r2SCAN run on HfZr5Si4 (P4/m) finished: elastic stiffness C11 = 292 GPa, elastic stiffness C12 = 60.7 GPa, elastic stiffness C13 = 90.6 GPa, elastic stiffness C33 = 202 GPa, elastic stiffness C44 = 114 GPa, elastic stiffness C66 = 89.8 GPa
r2SCAN run on SrRuN3 (P2/m) finished: elastic stiffness C11 = 211 GPa, elastic stiffness C12 = 42.5 GPa, elastic stiffness C13 = 79.1 GPa, elastic stiffness C22 = 75.3 GPa, elastic stiffness C23 = 35.4 GPa, elastic stiffness C33 = 302 GPa
r2SCAN run on Sc3ZrRu2 (No. 123) finished: elastic stiffness C11 = 206 GPa, elastic stiffness C12 = 71.6 GPa, elastic stiffness C13 = 66.0 GPa, elastic stiffness C33 = 138 GPa, elastic stiffness C44 = 46.6 GPa, elastic stiffness C66 = 32.9 GPa
r2SCAN run on Sr2Mg2Pd (No. 15) finished: elastic stiffness C44 = 16.2 GPa, elastic stiffness C55 = 14.7 GPa, elastic stiffness C66 = 7.4 GPa, elastic stiffness C15 = -6.1 GPa, elastic stiffness C25 = 3.0 GPa, elastic stiffness C35 = -1.6 GPa
r2SCAN run on MgZn2CrN4 (Pmn21) finished: elastic stiffness C44 = 57.5 GPa, elastic stiffness C55 = 64.6 GPa, elastic stiffness C66 = 65.8 GPa
r2SCAN run on CrRh2Cu (No. 123) finished: elastic stiffness C11 = 337 GPa, elastic stiffness C12 = 101 GPa, elastic stiffness C13 = 174 GPa, elastic stiffness C33 = 248 GPa, elastic stiffness C44 = 132 GPa, elastic stiffness C66 = 70.8 GPa
r2SCAN run on LiAc(CO3)2 (No. 15) finished: elastic stiffness C11 = 136 GPa, elastic stiffness C12 = 80.4 GPa, elastic stiffness C13 = 71.3 GPa, elastic stiffness C22 = 125 GPa, elastic stiffness C23 = 72.4 GPa, elastic stiffness C33 = 137 GPa
r2SCAN run on SrCaAg3 (No. 63) finished: elastic stiffness C44 = 18.7 GPa, elastic stiffness C55 = 21.7 GPa, elastic stiffness C66 = 16.5 GPa
r2SCAN run on La6Ag5In (No. 65) finished: elastic stiffness C11 = 74.0 GPa, elastic stiffness C12 = 31.1 GPa, elastic stiffness C13 = 46.8 GPa, elastic stiffness C22 = 78.9 GPa, elastic stiffness C23 = 46.9 GPa, elastic stiffness C33 = 70.1 GPa
r2SCAN+U run on MnZrO3 (No. 148) finished: elastic stiffness C11 = 284 GPa, elastic stiffness C12 = 155 GPa, elastic stiffness C13 = 93.9 GPa, elastic stiffness C33 = 199 GPa, elastic stiffness C44 = 44.5 GPa, elastic stiffness C14 = 10.9 GPa
r2SCAN+rVV10 run on SrCa2SnSe4 (No. 10) finished: elastic stiffness C46 = 14.5 GPa
r2SCAN run on BaAu3Ge (No. 129) finished: elastic stiffness C11 = 82.4 GPa, elastic stiffness C12 = 62.5 GPa, elastic stiffness C13 = 67.5 GPa, elastic stiffness C33 = 115 GPa, elastic stiffness C44 = 31.2 GPa, elastic stiffness C66 = 36.0 GPa
r2SCAN run on Sr2Mg (I4/mmm) finished: elastic stiffness C11 = 27.4 GPa, elastic stiffness C12 = 8.9 GPa, elastic stiffness C13 = 12.4 GPa, elastic stiffness C33 = 23.2 GPa, elastic stiffness C44 = 13.5 GPa, elastic stiffness C66 = 14.3 GPa
r2SCAN run on Hf2MoZn (P4/mmm) finished: elastic stiffness C11 = 215 GPa, elastic stiffness C12 = 114 GPa, elastic stiffness C13 = 92.2 GPa, elastic stiffness C33 = 170 GPa, elastic stiffness C44 = 47.0 GPa, elastic stiffness C66 = 68.1 GPa
r2SCAN run on LaY3 (Cmcm) finished: elastic stiffness C11 = 68.7 GPa, elastic stiffness C12 = 26.6 GPa, elastic stiffness C13 = 12.0 GPa, elastic stiffness C22 = 63.1 GPa, elastic stiffness C23 = 16.3 GPa, elastic stiffness C33 = 70.8 GPa
r2SCAN run on YScAl6 (No. 187) finished: elastic stiffness C11 = 113 GPa, elastic stiffness C12 = 54.0 GPa, elastic stiffness C13 = 56.6 GPa, elastic stiffness C33 = 168 GPa, elastic stiffness C44 = 79.7 GPa
r2SCAN+rVV10 run on Y4OsBr4 (No. 15) finished: elastic stiffness C44 = 18.5 GPa, elastic stiffness C55 = 21.4 GPa, elastic stiffness C66 = 35.7 GPa, elastic stiffness C15 = -5.1 GPa, elastic stiffness C25 = 1.8 GPa, elastic stiffness C35 = -1.7 GPa
r2SCAN run on LiLa(CN2)2 (P21/m) finished: elastic stiffness C46 = -4.0 GPa
r2SCAN+rVV10 run on Ca3InAs3 (Pnma) finished: elastic stiffness C44 = 36.4 GPa, elastic stiffness C55 = 33.8 GPa, elastic stiffness C66 = 33.7 GPa
r2SCAN run on Lu2Ge2O7 (No. 12) finished: elastic stiffness C46 = 20.5 GPa
r2SCAN run on Y3Au2Ge4 (No. 12) finished: elastic stiffness C44 = 40.1 GPa, elastic stiffness C55 = 44.7 GPa, elastic stiffness C66 = 53.8 GPa, elastic stiffness C15 = -13.8 GPa, elastic stiffness C25 = -14.2 GPa, elastic stiffness C35 = -32.1 GPa
r2SCAN+rVV10 run on AmI2 (No. 14) finished: elastic stiffness C44 = 12.9 GPa, elastic stiffness C55 = 10.7 GPa, elastic stiffness C66 = 16.7 GPa, elastic stiffness C15 = 4.1 GPa, elastic stiffness C25 = -2.2 GPa, elastic stiffness C35 = 0.8 GPa
r2SCAN+rVV10 run on rhombohedral CsGeBr3 finished: elastic stiffness C11 = 29.1 GPa, elastic stiffness C12 = 7.7 GPa, elastic stiffness C13 = 9.5 GPa, elastic stiffness C33 = 20.5 GPa, elastic stiffness C44 = 12.4 GPa, elastic stiffness C14 = 4.2 GPa
r2SCAN run on Li5NBr2 (No. 71) finished: elastic stiffness C11 = 79.7 GPa, elastic stiffness C12 = 17.7 GPa, elastic stiffness C13 = 10.4 GPa, elastic stiffness C22 = 48.7 GPa, elastic stiffness C23 = 14.4 GPa, elastic stiffness C33 = 47.9 GPa